Q: What does r2SCAN+rVV10 give for Pnna GeAsSe(001) on Fm-3m NaH(100)?
A: The work of interfacial separation is 0.20 J m-2, the shortest film–substrate distance is 3.09 Å and the interfacial dipole is 0.14 eV.

Q: What does r2SCAN+rVV10 give for copper indium sulfide (101) covered by molybdenum disilicide (101) (remark: this method failed a lab check: work of separation)?
A: The work of interfacial separation is 1.33 J m-2.

Q: What does r2SCAN+rVV10 give for iridium triarsenide (100) covered by tungsten carbide (10-10) (remark: this method failed a lab check: work of separation)?
A: The work of interfacial separation is 2.00 J m-2.

Q: What does r2SCAN+rVV10 give for rhodium(001) on a zircon-type zirconium silicate (101) substrate (remark: this method failed a lab check: a work of adhesion's change between two substrates)?
A: The work of separation (WoS) is 1.83 J m-2, the interfacial work of adhesion (bounded above by 2γ of the metal) is 1.83 J m-2 and the equilibrium contact angle is 114 °.

Q: What does r2SCAN+rVV10 give for zirconium silicate (100) covered by samarium oxysulfide (0001)?
A: The work of interfacial separation is 1.52 J m-2, the shortest film–substrate distance is 1.99 Å and the interfacial dipole is -1.19 eV.

Task: estimate the r2SCAN+rVV10 result for hexagonal cadmium sulfide (0001)A covered by SrCaGe(001).
Answer: work of interfacial separation 1.42 J m-2, shortest film–substrate distance 2.46 Å and interfacial dipole -1.98 eV

Q: What does r2SCAN+rVV10 give for RuGa2(001) covered by magnesium iodide (0001)?
A: The work of interfacial separation is 0.304 J m-2, the shortest film–substrate distance is 3.24 Å and the interfacial dipole is -0.704 eV.

Q: What does r2SCAN+rVV10 give for dicobalt boride (211) covered by YZn(100)?
A: The work of interfacial separation is 3.81 J m-2, the shortest film–substrate distance is 2.60 Å and the V_CPD is -1.89 eV.

Task: estimate the r2SCAN+rVV10 result for copper(111) on a rock salt-type zirconium nitride (110) substrate.
Answer: work of separation (WoS) 2.73 J m-2, interfacial work of adhesion (bounded above by 2γ of the metal) 2.73 J m-2, equilibrium contact angle 62 ° and equilibrium interfacial distance d_0 2.25 Å

Q: What does r2SCAN+rVV10 give for ditellurium pentoxide (001) covered by cubic gallium nitride (110)?
A: The work of interfacial separation is 1.36 J m-2, the shortest film–substrate distance is 1.87 Å and the interfacial dipole is -0.40 eV.

Task: estimate the r2SCAN+rVV10 result for I41md TaP(103) on Cmmm Nb5B6(010).
Answer: work of interfacial separation 4.53 J m-2, shortest film–substrate distance 2.41 Å and V_CPD 0.89 eV

Q: What does r2SCAN+rVV10 give for monoclinic zirconia(111) covered by scandium trialuminide (100) (remark: this method failed a lab check: work of separation)?
A: The work of interfacial separation is 1.42 J m-2.